Computed values

Calculations on Hf2PtN (#63) with r2SCAN yield an rms Fermi velocity of 4.04 10⁵ m/s, an a-axis plasma frequency of 5.04 eV, an unscreened plasma frequency along b of 3.00 eV and a plasma frequency along the c axis of 4.17 eV. Calculations on YAl2Si2 (#164) with r2SCAN yield an rms Fermi velocity of 7.66 10⁵ m/s, an a-axis plasma frequency of 5.73 eV, an unscreened plasma frequency along b of 5.73 eV and a plasma frequency along the c axis of 1.68 eV. With r2SCAN, we obtain for Au2SnSb (#194) an rms Fermi velocity of 9.59 10⁵ m/s, an a-axis plasma frequency of 6.57 eV, an unscreened plasma frequency along b of 6.57 eV and a plasma frequency along the c axis of 6.23 eV. With r2SCAN, we obtain for Ti4Ta3Ni (#229) an rms Fermi velocity of 3.64 10⁵ m/s, an a-axis plasma frequency of 5.21 eV, an unscreened plasma frequency along b of 5.21 eV and a plasma frequency along the c axis of 5.21 eV.